{"compound": "amorphous Al–B–O–N (22.1 at.% Al, 19.6 at.% B, 49.5 at.% O and 8.7 at.% N)", "method": "r2SCAN+rVV10", "remark": "a learned potential made the glass", "high-frequency dielectric constant ε∞": 2.72, "static dielectric constant": 6.46}
{"compound": "CoCa2", "space_group": "No. 139", "method": "DFT-r2SCAN", "magnitude of the Co quadrupole coupling constant [MHz]": 53.0, "highest NQR transition frequency for Co [MHz]": 11.4}
{"compound": "HfK2Cs2S4", "space_group": "No. 21", "method": "HLE17", "computed band gap [eV]": 3.69}
{"compound": "tetragonal As2O5", "system": "S_O, 8b (0.02, 0.76, 0.67), μi set by the competing phases the host would decompose into", "method": "r2SCAN with HSE06 band edges", "defect formation energy at mid-gap [eV]": 3.89}
{"compound": "monoclinic PbTi3O7 (100)/tetragonal magnesium fluoride (100) heterostructure", "method": "r2SCAN+rVV10 with HSE06 band edges", "valence band offset Ev(PbTi3O7) − Ev(MgF2) [eV]": 4.70, "conduction band offset Ec(PbTi3O7) − Ec(MgF2) [eV]": -1.65}
{"compound": "Co2VAl", "space_group": "Fm-3m", "method": "DFT-r2SCAN", "remark": "metallic, and in good metals electrons carry most of the heat", "electronic thermal conductivity at 300 K from the Wiedemann–Franz law (PBEsol) [W m⁻¹ K⁻¹]": 49, "bulk/shear modulus ratio": 1.69, "longitudinal speed of sound [km s⁻¹]": 7.29, "transverse sound velocity [km s⁻¹]": 4.19, "average elastic wave velocity vm [km s⁻¹]": 4.65, "ΘD [K]": 610, "minimum lattice thermal conductivity κ_min [W m⁻¹ K⁻¹]": 1.7}
{"compound": "Ga3MnLa", "space_group": "No. 119", "method": "DFT-r2SCAN", "mean atoms-in-molecules (AIM) basin volume for La [Å^3]": 23.0, "mean atoms-in-molecules (AIM) basin volume for Mn [Å^3]": 15.9, "mean atoms-in-molecules (AIM) basin volume for Ga [Å^3]": 20.4}
{"compound": "AgTaGe2", "space_group": "No. 129", "method": "DFT-HSE06", "remark": "without LO-TO splitting", "top zone-centre optical mode [cm-1]": 230}
{"compound": "Pt2IrV3", "space_group": "No. 74", "method": "DFT-r2SCAN", "product of resistivity and electron mean free path along the least favourable axis [×10⁻¹⁶ Ω m²]": 20.8, "current spin polarization [%]": -6}
{"compound": "Ga2Cu2ZrHf", "space_group": "No. 187", "method": "DFT-r2SCAN", "product of resistivity and electron mean free path along the least favourable axis [×10⁻¹⁶ Ω m²]": 56.2}
{"compound": "Cu2SrO2", "space_group": "No. 141", "system": "Rb_Sr", "method": "the study of a defect (r2SCAN, against HSE06's band edges)", "ΔEf of the defect at midgap under optimal growth conditions for its formation [eV]": -0.37}
{"compound": "MnFeCo2Pt4", "space_group": "Pmm2", "method": "DFT-r2SCAN", "magnetic moment [μB/atom]": 1.51}